First-principles data

formula, space group, functional, energy above hull (E_hull) [meV atom⁻¹], DOS(EF) [per eV per atom], γ_band [mJ/(mol K²)], ρ [g cm⁻³], μ_net without 4f moments [μB per formula unit], ΔEf with SOC [eV per atom]
ClCrSm8Te13, Cmc21, r²SCAN+rVV10, 0.0, 0.05, 2.8, 7.23, 2.98, -1.642